Task: estimate the r2SCAN result for CaFeCoGe₂ (calcium iron cobalt germanide) in No. 119.
Answer: N(E_F) 0.49 per eV per atom

Q: What does r2SCAN give for Ca4ScTa3N8 in R-3m?
A: The N(E_F) is 0.19 per eV per atom.

Task: estimate the r2SCAN result for Ca₃Au₂Zn₉ intermetallic in No. 71.
Answer: N(E_F) 0.36 per eV per atom

Q: What does r2SCAN give for Sc₂HfIr₃ intermetallic in No. 123?
A: The N(E_F) is 0.31 per eV per atom.